Simulation summary

Compound	Space group	Case	Theory	Result
beta-Ga2O3	-	Li interstitial next to a substitutional C impurity at the O site (Li_i–C_O)	HSE06	metastable ε(2+/+) − E_v 1.66 eV; metastable E_c − ε(2+/+) 2.53 eV; metastable ε(+/0) − E_v 3.78 eV; metastable E_c − ε(+/0) 0.40 eV; metastable ε(0/-) − E_v 2.87 eV; metastable E_c − ε(0/-) 1.32 eV
LaZnGe	P4/nmm	-	optB88-vdW	cell volume per atom 24.4 Å^3/atom